Computed values

We ran r2SCAN+rVV10 on triclinic CuC2S2O6F6 (P-1, no. 2) and found that its phonon cut-off frequency ν_max is 1334 cm^-1, its maximum longitudinal phonon frequency at the Gamma point is 1333 cm^-1, its mean phonon frequency is 518 cm^-1, its Debye characteristic temperature from the first moment of the phonon spectrum is 993 K, its largest phonon DOS gap is 222 cm^-1 and its energy of zero-point lattice vibrations is 96.3 meV atom⁻¹.
When tetragonal HfCuSiAs (P4/nmm, no. 129) is calculated with r2SCAN, the phonon cut-off frequency ν_max is 350 cm^-1, the mean phonon frequency is 187 cm^-1, the Debye characteristic temperature from the first moment of the phonon spectrum is 360 K, the largest phonon DOS gap is 0 cm^-1, the energy of zero-point lattice vibrations is 34.9 meV atom⁻¹ and the specific heat at constant volume at 298 K is 0.267 kJ/(kg K).
When ZnBeS2 (P3m1) is calculated with r2SCAN, the phonon cut-off frequency ν_max is 625 cm^-1, the maximum longitudinal phonon frequency at the Gamma point is 625 cm^-1, the mean phonon frequency is 295 cm^-1, the Debye characteristic temperature from the first moment of the phonon spectrum is 565 K, the largest phonon DOS gap is 19 cm^-1 and the energy of zero-point lattice vibrations is 54.8 meV atom⁻¹.
When monoclinic MgMnO(PO4) (Cc, no. 9) is calculated with r2SCAN+U, the phonon cut-off frequency ν_max is 1140 cm^-1, the maximum longitudinal phonon frequency at the Gamma point is 1140 cm^-1, the mean phonon frequency is 466 cm^-1, the Debye characteristic temperature from the first moment of the phonon spectrum is 893 K, the largest phonon DOS gap is 204 cm^-1 and the energy of zero-point lattice vibrations is 86.6 meV atom⁻¹.
We ran r2SCAN on orthorhombic Li2SnTeO6 (Pnn2, no. 34) and found that its phonon cut-off frequency ν_max is 785 cm^-1, its maximum longitudinal phonon frequency at the Gamma point is 785 cm^-1, its mean phonon frequency is 393 cm^-1, its Debye characteristic temperature from the first moment of the phonon spectrum is 755 K, its largest phonon DOS gap is 24 cm^-1 and its energy of zero-point lattice vibrations is 73.2 meV atom⁻¹.
We ran r2SCAN on tetragonal GaAsO4 (I4_1md, no. 109) and found that its phonon cut-off frequency ν_max is 853 cm^-1, its mean phonon frequency is 433 cm^-1, its Debye characteristic temperature from the first moment of the phonon spectrum is 830 K, its largest phonon DOS gap is 20 cm^-1, its energy of zero-point lattice vibrations is 80.4 meV atom⁻¹ and its specific heat at constant volume at 298 K is 0.498 kJ/(kg K).